DFT results

Calculations on MnFeGa [Pnma, orthorhombic] with r²SCAN yield a Vzz at the Mn nucleus of -2.06 ×10²¹ V/m², a (Vxx − Vyy)/Vzz at the Mn site of 0.92, a magnitude of CQ(Mn) of 16.4 MHz, a highest zero-field quadrupole resonance frequency of the Mn nuclei of 4.40 MHz, a Vzz at the Fe nucleus of 2.96 ×10²¹ V/m² and a (Vxx − Vyy)/Vzz at the Fe site of 0.76.